DFT results

hexagonal Li3P, element: Li
functional: r²SCAN, with a core hole
mean EB(Li 1s) with the core hole included: 54.47 eV
range of Li 1s core-level binding energies across sites: 0.31 eV